* V(110) on a SrF2(111) substrate: r²SCAN+rVV10 interlayer distance at the interface 2.23 Å